DFT results

| crystal | space group | functional | field gradient Vzz (Cs) [×10²¹ V/m²] | field gradient's asymmetry (Cs) | quadrupole coupling size (Cs) [MHz] | highest NQR line (Cs) [MHz] | field gradient Vzz (Mg) [×10²¹ V/m²] | field gradient's asymmetry (Mg) |
|---|---|---|---|---|---|---|---|---|
| NpMg3Cs2F12 | R-3m | r2SCAN+U | -0.123 | 0.00 | 0.010 | 0.002 | 2.35 | 0.15 |